Computed values

With r²SCAN, we obtain for AgTeO4 in Pca2_1 a G of 54.6 GPa, a tensile modulus of 140 GPa, a negative ratio of transverse to axial strain of 0.28, a mass density of 6.80 g/cm3, a hydrostatic bulk modulus of 104 GPa and an elastic anisotropy index Aᵁ of 2.0.
Calculations on Ga2RhBa in Cmcm with r²SCAN yield an elastic constant C44 of 25.8 GPa, an elastic constant C55 of 47.4 GPa and an elastic constant C66 of 16.2 GPa.
With HSE06+D3, we obtain for CO2 in Pbcn a largest C–ligand distance in the first coordination shell of 1.162 Å.
Calculations on CH4N2Se in P-42_1m ((001)-plane biaxial strain: +1%) with HSE06+BSE yield an Eb^exc of the direct-exciton ground state of 2.264 eV and an excitation energy of the lowest-lying bright excitonic state of 3.390 eV.
Calculations on AgCs2I in Cmcm with r2SCAN+rVV10 yield an absorption cross section per unit volume of a small sphere in water from 400 to 700 nm of 19 μm²/μm³ and an absorption cross section per unit volume of a small sphere in water from 700 to 1350 nm of 6.6 μm²/μm³.
With r2SCAN with spin–orbit coupling, we obtain for electron carriers in Ti2CaO5 in C2 an absolute Seebeck coefficient S(T = 300 K) at doping level N = 1e+18 cm⁻³ of -537 μV K⁻¹, an absolute Seebeck coefficient S(T = 300 K) at doping level N = 1e+19 cm⁻³ of -340 μV K⁻¹, an absolute Seebeck coefficient S(T = 300 K) at doping level N = 1e+20 cm⁻³ of -158 μV K⁻¹ and an absolute Seebeck coefficient S(T = 300 K) at doping level N = 1e+21 cm⁻³ of -47 μV K⁻¹.
With r²SCAN, we obtain for Zn4ZrY3(001) surface in P4/mmm (terminated by Y over Zn, Y, Zn and Zr) a WF of 3.21 eV.
Calculations on KCu4P3 in R-3m with PET-OMat-S (machine-learned potential) yield a C44 of 26.83 GPa, a Poisson's ratio (Hill) of 0.314, a longitudinal wave velocity of the polycrystalline aggregate of 4.642 km s⁻¹, a polycrystalline transverse sound velocity of 2.418 km s⁻¹ and a ΘD (elastic) of 309.7 K.
Calculations on Sc5MoN6 in C2/m with r²SCAN yield a Sc 3d PDOS at EF (states/eV/Sc atom) of 0.045, a Mo 4d PDOS at EF (states/eV/Mo atom) of 0.73 and a N 2p PDOS at EF (states/eV/N atom) of 0.080.
With r2SCAN+rVV10, we obtain for KAlBr4 in Pnna an average net Bader charge per K atom of 0.86 e, an average net Bader charge per Al atom of 2.36 e and an average net Bader charge per Br atom of -0.81 e.
Calculations on AgPd2Y3 in P4/mmm with r²SCAN yield an Y 4d PDOS at EF (states/eV/Y atom) of 0.75, a Pd 4d PDOS at EF (states/eV/Pd atom) of 0.18 and an Ag 4d PDOS at EF (states/eV/Ag atom) of 0.064.
Calculations on NiSc2Y in Immm with r²SCAN yield a D(EF) of 1.12 per eV per atom.
With r²SCAN, we obtain for WVNb6 in Amm2 a Nb 4d PDOS at EF (states/eV/Nb atom) of 0.83, a V 3d PDOS at EF (states/eV/V atom) of 0.98 and a W 5d PDOS at EF (states/eV/W atom) of 0.62.
With r2SCAN+rVV10, we obtain for melt-quenched amorphous (HfO2)0.907(Lu2O3)0.093 (remark: a learned potential made the glass) a ρ of 9.41 g/cm3.
Calculations on Y5SiBi4 in I4/m with r2SCAN+rVV10 yield an average net Bader charge per Y atom of 1.69 e, an average net Bader charge per Si atom of -2.01 e and an average net Bader charge per Bi atom of -1.61 e.
In the lab, MnO (manganosite, Fm-3m) shows a bulk modulus of 162 GPa (powder, isothermal, static compression). Calculations on wurtzite MnO with r2SCAN+U yield an incompressibility of 118 GPa.